Calculated properties

We ran r2SCAN on HoZn2 in Imma and found that its distance to the convex hull is 0.0 meV/atom, its electronic density of states at the Fermi level N(EF) is 0.51 per eV per atom, its bare Sommerfeld coefficient is 3.60 mJ/(mol K²) and its mass per unit volume is 8.49 g/cc.

When Mg3ZrCu4 in R-3m, no. 166 is calculated with r2SCAN, the distance to the convex hull is 65 meV/atom, the crystal binding energy relative to isolated atoms is 3.38 eV per atom, the electronic density of states at the Fermi level N(EF) is 0.40 per eV per atom, the bare Sommerfeld coefficient is 7.60 mJ/(mol K²) and the mass per unit volume is 5.51 g/cc.

When Sr4Cu3Ga in Pmm2, no. 25 is calculated with r2SCAN, the distance to the convex hull is 55 meV/atom, the crystal binding energy relative to isolated atoms is 2.84 eV per atom, the electronic density of states at the Fermi level N(EF) is 0.73 per eV per atom, the bare Sommerfeld coefficient is 13.76 mJ/(mol K²) and the mass per unit volume is 4.37 g/cc.

When Ta6Cr2FeCo3 in Immm is calculated with PBEsol+DMFT, the Sommerfeld coefficient is 75.38 mJ/(mol K²).

We ran PBEsol+DMFT on Y2Rh3Ge in R-3m, no. 166 and found that its Sommerfeld coefficient is 7.938 mJ/(mol K²).

We ran r2SCAN on ZnS in P3m1 and found that its S_vib(50 K) is 5.8 J/(mol K), its S_vib(100 K) is 18.2 J/(mol K), its S_vib(200 K) is 41.2 J/(mol K), its S_vib(298 K) is 58.4 J/(mol K), its S_vib(600 K) is 91.4 J/(mol K) and its S_vib(1000 K) is 116.4 J/(mol K). In experiments on ZnS (phase not stated), the standard entropy is 57.7 J/(mol K) (298 K).

We ran r2SCAN on LaRhGe in I41md, no. 109 and found that its distance to the convex hull is 22 meV/atom, its crystal binding energy relative to isolated atoms is 5.38 eV per atom, its electronic density of states at the Fermi level N(EF) is 0.55 per eV per atom, its bare Sommerfeld coefficient is 3.87 mJ/(mol K²) and its mass per unit volume is 7.69 g/cc.

When MgRuIrGe(110) surface in F-43m, no. 216 (slab thickness = 4.3 Å) is calculated with PBEsol+DMFT, the Sommerfeld coefficient is 22.044 mJ/(mol K²).

We ran PBEsol+DMFT on NiAu5Sn6 in R-3, no. 148 and found that its Sommerfeld coefficient is 10.82 mJ/(mol K²).

When CaCu3Ga4 in P4/mmm is calculated with r2SCAN, the distance to the convex hull is 75 meV/atom, the crystal binding energy relative to isolated atoms is 3.38 eV per atom, the electronic density of states at the Fermi level N(EF) is 0.36 per eV per atom, the bare Sommerfeld coefficient is 6.72 mJ/(mol K²) and the mass per unit volume is 6.29 g/cc.

When CaF2-type cobalt disilicide (CoSi2) (-1% equibiaxial strain in (111)) is calculated with PBEsol+DMFT, the Sommerfeld coefficient is 2.556 mJ/(mol K²). When unstrained CoSi2 (Fm-3m) is measured, the Sommerfeld coefficient is 3.69 mJ/(mol K²) (low-temperature specific heat).

When KUO3 in Pm-3m, no. 221 is calculated with r2SCAN+U, the Cv(50 K) is 26.5 J/(mol K), the Cv(100 K) is 62.5 J/(mol K), the Cv(200 K) is 96.0 J/(mol K), the Cv(298 K) is 108.5 J/(mol K), the Cv(600 K) is 120.0 J/(mol K) and the Cv(1000 K) is 123.0 J/(mol K).

We ran PBEsol+DMFT on V5MoFe4(110) surface in P4/mmm, no. 123 (slab thickness = 4.1 Å) and found that its Sommerfeld coefficient is 58.85 mJ/(mol K²).

When Hf2V in P4/nmm, no. 129 is calculated with PBEsol+DMFT, the Sommerfeld coefficient is 9.714 mJ/(mol K²).

We ran r2SCAN on Sc3HfRh2 in Pmc21 and found that its distance to the convex hull is 51 meV/atom, its crystal binding energy relative to isolated atoms is 5.56 eV per atom, its electronic density of states at the Fermi level N(EF) is 0.85 per eV per atom, its bare Sommerfeld coefficient is 12.00 mJ/(mol K²), its mass per unit volume is 7.33 g/cc and its spin-orbit-corrected formation energy per atom is -0.675 eV per atom.

When YAlO2S in P4mm, no. 99 is calculated with r2SCAN, the S_vib(50 K) is 3.0 J/(mol K), the S_vib(100 K) is 17.0 J/(mol K), the S_vib(200 K) is 55.0 J/(mol K), the S_vib(298 K) is 89.5 J/(mol K), the S_vib(600 K) is 165.0 J/(mol K) and the S_vib(1000 K) is 226.0 J/(mol K).

We ran PBEsol on In2AsSb in P-4m2 and found that its lowest zone-centre optic mode frequency (negative when imaginary) is 40.96 cm^-1, its average linear CTE at 300 K is 5.221 10⁻⁶/K, its mean Gruneisen parameter ⟨γ⟩ (300 K) is 0.594, its heat capacity Cp at 300 K is 96.32 J/(mol K) and its S at 298.15 K is 168.32 J/(mol K).

We ran r2SCAN on BaPt3Ge2 in C2/m, no. 12 and found that its distance to the convex hull is 69 meV/atom, its crystal binding energy relative to isolated atoms is 5.17 eV per atom, its electronic density of states at the Fermi level N(EF) is 0.40 per eV per atom, its bare Sommerfeld coefficient is 5.64 mJ/(mol K²), its mass per unit volume is 12.31 g/cc and its spin-orbit-corrected formation energy per atom is -0.670 eV per atom.

We ran r2SCAN on BiPuO4 in I41/amd, no. 141 and found that its distance to the convex hull is 33 meV/atom, its crystal binding energy relative to isolated atoms is 5.13 eV per atom, its electronic density of states at the Fermi level N(EF) is 0.26 per eV per atom, its bare Sommerfeld coefficient is 3.66 mJ/(mol K²), its mass per unit volume is 10.8 g/cc and its spin-orbit-corrected formation energy per atom is -2.264 eV per atom.

When CuNb2Sb3 in P-4m2 is calculated with r2SCAN, the lowest zone-centre optic mode frequency (negative when imaginary) is 91.27 cm^-1, the average linear CTE at 300 K is 9.523 10⁻⁶/K, the mean Gruneisen parameter ⟨γ⟩ (300 K) is 1.811, the heat capacity Cp at 300 K is 147.00 J/(mol K) and the S at 298.15 K is 208.02 J/(mol K).

When Sc8Fe2Ag in Imm2, no. 44 is calculated with r2SCAN, the distance to the convex hull is 82 meV/atom, the crystal binding energy relative to isolated atoms is 4.05 eV per atom, the electronic density of states at the Fermi level N(EF) is 0.77 per eV per atom, the bare Sommerfeld coefficient is 20.0 mJ/(mol K²) and the mass per unit volume is 4.19 g/cc.

When LuScTiCo3 in C2/m, no. 12 is calculated with PBEsol+DMFT, the Sommerfeld coefficient is 20.118 mJ/(mol K²).

When Ag2F5 in P-1 is calculated with r2SCAN, the S_vib(50 K) is 25.9 J/(mol K), the S_vib(100 K) is 70.7 J/(mol K), the S_vib(200 K) is 147.0 J/(mol K), the S_vib(298 K) is 203.7 J/(mol K), the S_vib(600 K) is 316.4 J/(mol K) and the S_vib(1000 K) is 403.9 J/(mol K).

When stannite-type Cu2MnGeTe4 is calculated with r2SCAN+rVV10, the S_vib(50 K) is 55.2 J/(mol K), the S_vib(100 K) is 135.2 J/(mol K), the S_vib(200 K) is 252.0 J/(mol K), the S_vib(298 K) is 326.4 J/(mol K), the S_vib(600 K) is 463.2 J/(mol K) and the S_vib(1000 K) is 564.8 J/(mol K).